Computed values

According to r2SCAN, Cu4NiSi2S7 (P1) has a root-mean-square displacement of copper atoms along a at 298 K of 0.115 Å, an rms vibrational amplitude of Cu in the b direction at 298 K of 0.116 Å, a r.m.s. amplitude of thermal vibration of Cu along the c-axis at T = 298 K of 0.115 Å, a root-mean-square displacement of nickel atoms along a at 298 K of 0.093 Å, an rms vibrational amplitude of Ni in the b direction at 298 K of 0.101 Å and a r.m.s. amplitude of thermal vibration of Ni along the c-axis at T = 298 K of 0.093 Å.